Crystal	Space group	Case	Functional	Change in cell volume [%]
CsPbCO$_3$H	#187	at 4.5 GPa	r2SCAN	-8.220
Ta$_2$AlC MAX phase	-	at 10 GPa	r2SCAN	-4.290
SiGe	#156	at 6 GPa	HSE06	-5.963